WMoO6 (space group Amm2) / r²SCAN / compression modulus 130 GPa